CsRbBi2F8 (space group C2); PBEsol; ⟨d⟩ from the Bi site to its 4 NNs: 2.327 angstrom